Formula	Space group	Functional	Result
PuI2Cl	Immm	r2SCAN+rVV10	unit-cell volume 321.1 Å³; number of formula units Z 2; volume per atom 40.14 Å³
SnZn4Se5	I4/mmm	DFT (r2SCAN)	unit-cell volume (20 atoms) 410.1 Å³; volume per atom 20.50 Å³
LiCsSe	P4/nmm	SCAN	unit-cell volume 173.8 Å³; number of atoms in the cell 6
Ga3AlNSb3	Pmm2	rev-vdW-DF2	unit-cell volume 197.2 Å³; number of formula units Z 1